Computed values

When La₂Au₃Ga (Pmm2, #25) is calculated with r²SCAN, the energy above the convex hull is 0.0 meV/atom, the cohesion energy is 4.39 eV atom⁻¹, the density of states at the Fermi level is 0.58 per eV per atom, the band-structure Sommerfeld coefficient γ_band is 8.22 mJ/(mol K²), the mass density is 10.86 g/cc and the formation enthalpy with spin-orbit coupling is -0.918 eV atom⁻¹.
When Sc₃ZrPd₂ (P4/mmm, #123) is calculated with r²SCAN, the energy above the convex hull is 48 meV/atom, the cohesion energy is 4.91 eV atom⁻¹, the density of states at the Fermi level is 0.93 per eV per atom, the band-structure Sommerfeld coefficient γ_band is 13.20 mJ/(mol K²) and the mass density is 6.15 g/cc.
We ran r²SCAN+rVV10 on CdBiSb (P-1, #2) and found that its energy above the convex hull is 118 meV/atom, its cohesion energy is 2.16 eV atom⁻¹, its density of states at the Fermi level is 0.28 per eV per atom, its band-structure Sommerfeld coefficient γ_band is 1.98 mJ/(mol K²), its mass density is 8.29 g/cc and its formation enthalpy with spin-orbit coupling is 0.081 eV atom⁻¹.
We ran r²SCAN on Sc₂Al (P6₃/mmc, #194) and found that its energy above the convex hull is 0.0 meV/atom, its cohesion energy is 4.26 eV atom⁻¹, its density of states at the Fermi level is 0.90 per eV per atom, its band-structure Sommerfeld coefficient γ_band is 6.39 mJ/(mol K²) and its mass density is 3.04 g/cc.